DFT results

Compound	Space group	Method	Result
monoclinic Al3GaB2P6	Pm	SevenNet-0+D3(BJ) (machine-learned potential)	bulk modulus 100 GPa
tetragonal RbSbClF3	I-42m	r2SCAN	highest vibration at Γ, without the longitudinal shift 568 cm⁻¹; strongest Raman line between 120 and 400 cm⁻¹ 166 cm⁻¹; scattering efficiency of the strongest Raman line between 120 and 400 cm⁻¹ 8.4 10⁻⁹ per cm and steradian; scattering efficiency of all the Raman lines between 120 and 400 cm⁻¹, longitudinal ones aside 42.6 10⁻⁹ per cm and steradian; share of the strongest Raman line between 120 and 400 cm⁻¹ in the spectrum's area 2 %